compound	symmetry	functional	result
rhombohedral YbAB (YbAl3(BO3)4)	R32	DFT-r2SCAN	volume of the conventional unit cell (hexagonal axes, 60 atoms) 535.2 Å³
cubic Fe7Co	Im-3m	DFT-r2SCAN	cell volume V (16 atoms) 184.8 Å³; volume per atom 11.55 Å³
monoclinic Mn2Sn3O8	C2/m	rigid-ion Morse (force field)	unit cell volume (26 atoms) 341.6 Å³
rhombohedral PbCd6Te7	R3m	PET-OMat-S (machine-learned potential)	unit-cell volume (hexagonal axes, Z = 3) 1593 Å³